Simulation summary

EuGe<sub>3</sub>Ir in I4mm by r2SCAN0 => spin contribution to the Eu magnetic moment 6.92 μB